{"formula": "KHgF3", "sg": "Pm-3m", "xc": "DFT (r2SCAN)", "E_hull [meV atom⁻¹]": 57, "cohesive energy [eV per atom]": 2.91, "D_calc [g/cm^3]": 5.34, "formation energy with SOC [eV per atom]": -2.109}
{"formula": "BaPmAgTe₃", "sg": "Cmcm", "xc": "r2SCAN+rVV10", "remark": "4f levels left out", "E_hull [meV atom⁻¹]": 0.0, "D_calc [g/cm^3]": 6.49, "formation energy with SOC [eV per atom]": -1.496}
{"formula": "SrScPuO6", "sg": "P-31c", "xc": "r2SCAN+U", "E_hull [meV atom⁻¹]": 74, "D_calc [g/cm^3]": 5.73}
{"formula": "Ra₃CoN₃", "sg": "P6₃/m", "xc": "DFT (r2SCAN)", "remark": "One compound that might be among its lowest competing phases, RaCoN (structure by analogy, space group Pnma, with 60 atoms in its primitive cell), went uncalculated, so the energy above the hull may be too low", "E_hull [meV atom⁻¹]": 0.0}
{"formula": "Ba₃V₂O₇", "sg": "I4/mmm", "xc": "r2SCAN+U", "E_hull [meV atom⁻¹]": 52, "D_calc [g/cm^3]": 6.17}
{"formula": "Rb₃Dy₃PaS₈", "sg": "R3̄m", "xc": "r2SCAN+rVV10", "remark": "4f levels left out", "E_hull [meV atom⁻¹]": 11, "D_calc [g/cm^3]": 4.73, "net non-4f magnetic moment [μB per formula unit]": 0.00}
{"formula": "Ca₂GeAs₂", "sg": "P2₁/c", "xc": "DFT (r2SCAN)", "E_hull [meV atom⁻¹]": 56, "cohesive energy [eV per atom]": 3.74, "D_calc [g/cm^3]": 4.12}
{"formula": "FeMoF5", "sg": "C2/c", "xc": "r2SCAN+U", "E_hull [meV atom⁻¹]": 61, "D_calc [g/cm^3]": 4.05}
{"formula": "Mg2OS", "sg": "Pmmn", "xc": "DFT (r2SCAN)", "E_hull [meV atom⁻¹]": 68, "cohesive energy [eV per atom]": 4.56, "D_calc [g/cm^3]": 2.90}
{"formula": "Rb₂(SH)I", "sg": "P2₁/m", "xc": "r2SCAN+rVV10", "E_hull [meV atom⁻¹]": 13, "cohesive energy [eV per atom]": 2.93, "D_calc [g/cm^3]": 3.18, "formation energy with SOC [eV per atom]": -1.223}
{"formula": "SrCuAlSe₃", "sg": "P2₁/m", "xc": "DFT (r2SCAN)", "E_hull [meV atom⁻¹]": 95, "cohesive energy [eV per atom]": 4.01, "D_calc [g/cm^3]": 5.16}
{"formula": "Rb₃AuCl₂", "sg": "I4/mmm", "xc": "r2SCAN+rVV10", "E_hull [meV atom⁻¹]": 51, "cohesive energy [eV per atom]": 3.04, "D_calc [g/cm^3]": 3.95, "formation energy with SOC [eV per atom]": -1.534}